First-principles data

chalcopyrite copper gallium sulfide (space group I-42d), Rh_Cu center, 1 of 8 replaced by r2SCAN+rVV10 -> total magnetization of the cell 2 μB, maximum atom-resolved spin moment 1.139 μB
A-lanthanum oxide, Si_O center (6-fold site), x_Si = 11.1% by EV93 -> total magnetization of the cell 2 μB, maximum atom-resolved spin moment 0.461 μB
rhombohedral beta-CuCNS, Cd_Cu center, x_Cd = 25% by PBEsol (remark: doubtful) -> total magnetization of the cell 0.422 μB, maximum atom-resolved spin moment 0.061 μB
silver indium telluride (space group Pna21), Pb_In center, 1 of 8 replaced by AM05 (remark: doubtful) -> total magnetization of the cell 0.454 μB, maximum atom-resolved spin moment 0.047 μB
La2GeMoO8 (space group I-4), Va_La⁰ center (site 2 of 2), 24-atom host supercell by WC -> total magnetization of the cell 3 μB, maximum atom-resolved spin moment 0.599 μB
K2LiGaAs2 (space group Cmce), Zn_Ga center, 1 of 4 replaced by PBEsol (remark: doubtful) -> total magnetization of the cell 0.302 μB, maximum atom-resolved spin moment 0.025 μB
tilasite (CaMgAsO4F), P_O center (3-fold site), x_P = 4.17% by PBEsol -> total magnetization of the cell 1 μB, maximum atom-resolved spin moment 0.377 μB
MgZnSnO4 (space group Cm), Va_Sn⁰ center (4-fold site), 28-atom host supercell by optB88-vdW -> total magnetization of the cell 3.998 μB, maximum atom-resolved spin moment 0.537 μB
LaNiBi (space group F-43m), Va_Bi⁰ center, 24-atom host supercell by PBEsol (remark: doubtful: the moment doesn't fit the electron count, so bands are partly filled on this k-mesh) -> total magnetization of the cell 0.556 μB, maximum atom-resolved spin moment 0.017 μB
In6N4PAs (space group P3m1), O_N center (site 3 of 4), 1 of 12 replaced by LAK (remark: doubtful) -> total magnetization of the cell 0.011 μB, maximum atom-resolved spin moment 0.002 μB
ilmenite-type zinc metastannate, Co_Zn center, x_Co = 25% by r²SCAN -> total magnetization of the cell 3 μB, maximum atom-resolved spin moment 2.631 μB
Ag2HgBr2I2 (space group P2), Va_Br⁰ center, 28-atom host supercell by PBEsol+D3(BJ) (remark: doubtful: the moment doesn't fit the electron count, so bands are partly filled on this k-mesh) -> total magnetization of the cell 0.716 μB, maximum atom-resolved spin moment 0.181 μB
Ga4N3P (space group I-42m), C substituting for N (site 2 of 2), 8.33% C by BEEF-vdW (remark: doubtful) -> total magnetization of the cell 0.333 μB, maximum atom-resolved spin moment 0.106 μB
Cu2HgSiSe4 (space group Pmn21), W_Hg center, 1 of 4 replaced by PBEsol (remark: doubtful: the moment doesn't fit the electron count, so bands are partly filled on this k-mesh) -> total magnetization of the cell 1.887 μB, maximum atom-resolved spin moment 0.851 μB
Ga6AlN7 (space group R3m), Si_N center (site 1 of 7), x_Si = 4.76% by r²SCAN (remark: doubtful: the moment doesn't fit the electron count, so bands are partly filled on this k-mesh) -> total magnetization of the cell 0.750 μB, maximum atom-resolved spin moment 0.168 μB
beta-bismuth monoiodide, Va_I⁰ center (site 1 of 2), 24-atom host supercell by r²SCAN -> total magnetization of the cell 1 μB, maximum atom-resolved spin moment 0.152 μB